{"compound": "Ag4SnSb", "space_group": "P4mm", "method": "r2SCAN", "reflectance at 450 nm [%]": 66, "reflectance at 550 nm [%]": 62, "reflectance at 633 nm [%]": 57, "reflectance at 650 nm [%]": 60}
{"compound": "Chevrel-phase PrMo6S8", "method": "r2SCAN", "reflectance at 450 nm [%]": 41, "reflectance at 550 nm [%]": 44, "reflectance at 633 nm [%]": 44, "reflectance at 650 nm [%]": 44}